Calculated properties

- V₅Cr₄Zn (P4/mmm): DFT (r2SCAN) partial DOS of V 3d states at EF per eV and V atom 0.95, partial DOS of Cr 3d states at EF per eV and Cr atom 0.54, partial DOS of Zn 3d states at EF per eV and Zn atom 0.020
- LaCoC2 (Cc), holes: HSE06 + spin-orbit coupling thermopower S with 1e+18 carriers/cm³ at 900 K -41 uV/K, thermopower S with 1e+19 carriers/cm³ at 900 K -18 uV/K, thermopower S with 1e+20 carriers/cm³ at 900 K 159 uV/K, thermopower S with 1e+21 carriers/cm³ at 900 K 135 uV/K
- CS2O3F2 (P3121): r2SCAN+D4 cell volume per atom 14 Å3/atom
- Ba4Mg(CN2)4F2 (P21/c), at 300 K: DFT (r2SCAN) phonon thermal conductivity κph in grains of size 100 nm 1.2 W/(m K), CV per unit volume 2.02 MJ/(m³ K)
- PbMg₂S₃ (P3m1): r2SCAN+rVV10 theoretical minimum direct band gap 1.829 eV
- ZnBeTe2 (I-42d), (110) surface, ending in Te over ZnBe, from the bulk band edges: r2SCAN+rVV10 surface electron affinity χ 3.1 eV
- Y₁₂Co₆In (Im3̄): r2SCAN + spin-orbit coupling Y orbital moment for magnetization along the a axis -0.004 μB, Co orbital moment for magnetization along the a axis 0.047 μB
- W₂NbRu₂Cu (P4mm): WC (remark: doubtful: it includes the strain energy of another functional's geometry) E_form 0.1 eV/atom